DFT results

Crystal & Symmetry & Method & Elastic constant C$_{11}$ [GPa] & Elastic constant C$_{12}$ [GPa] & Elastic constant C$_{13}$ [GPa] & Elastic constant C$_{22}$ [GPa] & Elastic constant C$_{23}$ [GPa] & Elastic constant C$_{33}$ [GPa] \\
\hline
Sc3Ge2S & Immm & r2SCAN & 107 & 37.7 & 106 & 189 & 24.9 & 146 \\